Simulation summary

With r2SCAN shifted to the HSE06 gap, we obtain for La2P3N7 (C2/c) a long-wavelength refractive index of 2.22, an electronic contribution to the dielectric constant of 4.92, an optical constant n at 589 nm of 2.27, a long-wavelength birefringence of 0.090, a birefringence value (Δn) at λ = 589 nm of 0.101 and a constringence of 31.
With DFT-r2SCAN, we obtain for tricalcium borate (P-1, #2) a distance to the convex hull of 59 meV/atom, a cohesive energy (E_coh) of 6.33 eV/atom and a ρ of 3.09 g/cc. In the lab, Ca3(BO3)2 (takedaite, R-3c) shows a density of 3.1 g/cm³ (measured specific gravity).
With DFT-r2SCAN, we obtain for Zr2Pt9In (P4/mmm, #123) an average QTAIM atomic volume of Zr of 11.4 Å3, an average QTAIM atomic volume of Pt of 17.7 Å3 and an average QTAIM atomic volume of In of 13.2 Å3.
Calculations on InGa2N2Sb (P3m1) (on the lattice of InAl2N2Sb) with DFT (LDA) yield a near-Fermi-level density of states (DOS, window half-width ≈ 0.2 eV) of 0.188 states/eV per atom.